crystal, symmetry, functional, remark, result, observed
Nd4S3Br6, C2/c, r2SCAN+rVV10, 4f levels left out, energy above hull (E_hull) 1 meV/atom; density ρ 5.32 g cm⁻³, "density 5.35 g/cm³ (single crystal, measured density)"
LaMgCu, P-62m, r2SCAN, -, ωp 3.20 eV; rms band velocity at the Fermi level 3.20 ×10⁵ m/s; interconnect figure of merit ρλ 16.6 ×10⁻¹⁶ Ω m²; smallest intraband plasma frequency 2.94 eV; ħω_p (max) 3.66 eV; ρλ along the most favorable axis 13.4 ×10⁻¹⁶ Ω m², -